{"compound": "AuThAs₂", "space_group": "I4/mmm", "method": "r2SCAN", "net magnetic moment [μB per atom]": 0.0}
{"compound": "thallium uranate", "space_group": "P3̄m1", "method": "r2SCAN+rVV10", "net magnetic moment [μB per atom]": 0.0}
{"compound": "Ni₃Ta₂Ge", "space_group": "P6₃/mmc", "method": "r2SCAN", "net magnetic moment [μB per atom]": 0.5}
{"compound": "CoCrO3", "space_group": "R3c", "method": "PBE", "net magnetic moment [μB per atom]": 0.6}
{"compound": "CuBa", "space_group": "R3̄m", "method": "r2SCAN+rVV10", "net magnetic moment [μB per atom]": 0.0}
{"compound": "La5Pb3I", "space_group": "P63/mcm", "method": "r2SCAN", "net magnetic moment [μB per atom]": 0.2}
{"compound": "RbAg3TeSe", "space_group": "C2/m", "method": "r2SCAN+rVV10", "net magnetic moment [μB per atom]": 0.0}
{"compound": "CsMnO2", "space_group": "Pnma", "method": "HSE06", "net magnetic moment [μB per atom]": 1.0}
{"compound": "AgAcTe₂", "space_group": "P4̄2₁m", "method": "r2SCAN+rVV10", "net magnetic moment [μB per atom]": 0.0}
{"compound": "NaDyTi2O6", "space_group": "P21/m", "method": "r2SCAN", "remark": "4f moments left out", "net magnetic moment [μB per atom]": 0.0}
{"compound": "silver pertechnetate", "space_group": "Pmn2₁", "method": "PBEsol", "net magnetic moment [μB per atom]": 0.0}
{"compound": "Lu2CSe", "space_group": "P63/mmc", "method": "r2SCAN+rVV10", "net magnetic moment [μB per atom]": 0.0}
{"compound": "MnCu₂GeTe₄", "space_group": "I4̄", "method": "r2SCAN", "net magnetic moment [μB per atom]": 0.0}
{"compound": "ZnNa₂Po₂", "space_group": "Ibam", "method": "r2SCAN+rVV10", "net magnetic moment [μB per atom]": 0.0}
{"compound": "Mg₂Gd", "space_group": "P6/mmm", "method": "PBE", "net magnetic moment [μB per atom]": 0.0}
{"compound": "Al₂GaIn₃O₉", "space_group": "Cm", "method": "r2SCAN", "net magnetic moment [μB per atom]": 0.0}
{"compound": "LaAuAs2", "space_group": "P21/m", "method": "r2SCAN", "net magnetic moment [μB per atom]": 0.0}
{"compound": "FeCaSiO₄", "space_group": "Imma", "method": "r2SCAN+U", "net magnetic moment [μB per atom]": 0.0}
{"compound": "BeHI", "space_group": "Pna2₁", "method": "r2SCAN", "net magnetic moment [μB per atom]": 0.0}
{"compound": "CaGaSiH", "space_group": "P4/nmm", "method": "r2SCAN", "net magnetic moment [μB per atom]": 0.0}
{"compound": "WCs₂NF₅", "space_group": "I4mm", "method": "r2SCAN", "net magnetic moment [μB per atom]": 0.0}
{"compound": "Bi₂Pd₂La", "space_group": "P4/nmm", "method": "r2SCAN", "net magnetic moment [μB per atom]": 0.0}
{"compound": "InPS₄", "space_group": "I4̄", "method": "optB86b-vdW", "net magnetic moment [μB per atom]": 0.0}
{"compound": "LaOS", "space_group": "Cmce", "method": "r2SCAN+rVV10", "net magnetic moment [μB per atom]": 0.0}
{"compound": "CuGeBr3", "space_group": "R-3c", "method": "vdW-DF-cx", "net magnetic moment [μB per atom]": 0.0}
{"compound": "MoTi₄SiSb₂", "space_group": "I4/mcm", "method": "r2SCAN", "remark": "the magnetic order is undecided", "net magnetic moment [μB per atom]": 0.1}
{"compound": "Cs3Li2In3Br12", "space_group": "P-4m2", "method": "r2SCAN", "net magnetic moment [μB per atom]": 0.0}
{"compound": "cesium lead triiodide", "space_group": "P4/mmm", "method": "r2SCAN+rVV10", "net magnetic moment [μB per atom]": 0.0}
{"compound": "In₄Pt₅Th₂", "space_group": "P3m1", "method": "r2SCAN", "net magnetic moment [μB per atom]": 0.0}
{"compound": "RbLaS2", "space_group": "R-3m", "method": "HSE06", "net magnetic moment [μB per atom]": 0.0}
{"compound": "ordered Rb₀.₅K₀.₅GeI₃", "space_group": "P1", "method": "r2SCAN", "net magnetic moment [μB per atom]": 0.0}
{"compound": "Al₂IrTc", "space_group": "Fm3̄m", "method": "r2SCAN", "net magnetic moment [μB per atom]": 0.0}